Computed values

At the r²SCAN shifted to the HSE06 gap level, Sr2EuBiO6 (R-3) shows a direct absorption edge (α = 1 μm⁻¹) of 3.49 eV, a calculated absorption onset energy minus bandgap of 0.15 eV, a direct absorption edge (α = 10 μm⁻¹) of 3.86 eV, a direct absorption coefficient at 589 nm of 0.00 per μm and a photovoltaic efficiency limit of a 0.5 μm film from direct optical transitions of 1.2 %.
At the DFT (r2SCAN) level, AlV8Hf3 (R3m) shows an intraband plasma frequency of 2.33 eV, a root mean square (RMS) electron velocity on the Fermi surface of 1.77 ×10⁵ m/s, a ρλ of 18.4 ×10⁻¹⁶ Ω m², a minimum unscreened plasma frequency of 2.18 eV, a maximum plasma energy ħω_p of 2.41 eV and a resistivity–mean free path product along the best axis of 17.3 ×10⁻¹⁶ Ω m².
At the r²SCAN+U level, Ta2Ni4O9 (P-3c1) (for T = 300 K) shows a phonon thermal conductivity along the a axis of 8.2 W/(m K), a κph ∥ b of 8.2 W/(m K) and a lattice thermal conductivity along [001] of 8.2 W/(m K).
At the DFT (r2SCAN) level, ZnPtCoHf (F-43m) shows a nearest-neighbour bond length d(Co–Zn) of 2.70 angstrom, a nearest-neighbour bond length d(Hf–Co) of 2.70 angstrom and a nearest-neighbour bond length d(Hf–Pt) of 2.70 angstrom.
At the r²SCAN+D3 level, EuK2GeSe5 (P2_1/c) shows a formation energy from the elements of -1.22 eV per atom.
According to DFT (r2SCAN), CuLaBaO4 (I4mm) has a mean phonon frequency of 264 cm-1, a Debye characteristic temperature from the first moment of the phonon spectrum of 506 K, a zero-point energy of 49.0 meV/atom and a specific heat at constant volume at 298 K of 0.370 J g⁻¹ K⁻¹.
According to DFT (r2SCAN), a (011) slab of VGa2O4 (Imma) has a vacuum work function of 4.41 eV.
According to DFT (r2SCAN), Zn2Pt2ScLa (P-3m1) has an interband ε2 at 0.5 eV of 67, an interband ε2 at 0.75 eV of 53, an interband ε2 at 1 eV of 33, an interband ε2 at 1.25 eV of 22, an interband ε2 at 1.5 eV of 21 and an interband ε2 at 2 eV of 12.
At the r²SCAN+rVV10 with HSE06 band edges level, a TlSe(100)/Ag2O3(110) junction shows a ΔEv (TlSe relative to Ag2O3) of 1.60 eV and a ΔEc (TlSe relative to Ag2O3) of 0.42 eV.
At the DFT (r2SCAN) level, Fr2MnFeC6N6 (Fm-3m) shows an electron occupation of the 3d subshell per manganese atom of 5.2, a centre of gravity of the occupied Mn 3d states with respect to the top of the valence band of -1.69 eV, an electron occupation of the 3d subshell per iron atom of 6.8, a centre of gravity of the occupied Fe 3d states with respect to the top of the valence band of -2.23 eV, an electron occupation of the 2p subshell per carbon atom of 2.5 and a centre of gravity of the occupied C 2p states with respect to the top of the valence band of -4.72 eV.
At the SevenNet-0 (machine-learned potential) level, Co2WVZr2Si4 (C222) shows a GH of 28.96 GPa, a polycrystalline Young's modulus (Hill) of 82.46 GPa, a largest normal-mode wavenumber at the simulation cell's Brillouin-zone center of 490.0 cm-1, an E_mix (ref. ZrWCoSi2 and ZrVCoSi2, both I-4m2) of 0.129 meV/atom, a Poisson's ratio from the Hill-averaged bulk and shear moduli of 0.424 and a longitudinal wave velocity of the polycrystalline aggregate of 5.502 km/s.
At the hybrid DFT (HSE06) level, Mg on the In site (MgIn) (site 2 of 5) in GaIn5P3As3 (Pm) (1 out of 10) shows a calculated ε(lowest unoccupied) − ε(highest occupied) of 0.000 eV.
According to hybrid DFT (HSE06), AgYGe (F-43m) has a calculated band gap of 0.00 eV.
At the DFT-PBEsol level, ordered Mo0.5W0.5O3 (Cmm2) (remark: doubtful) shows a direction-averaged optical dielectric constant of 5.918 and a long-wavelength refractive index n∞ averaged over polarisation directions of 2.433.
At the r²SCAN+D3(BJ)+SOC level, Al11Re4 (P-1) shows a DOS within ~0.4 eV of EF of 0.207 states/eV per atom.
At the hybrid DFT (HSE06) level, CdTa2O6 (cadmium metatantalate) (C2/m) shows a calculated lowest direct band-gap energy E_dir of 5.460 eV.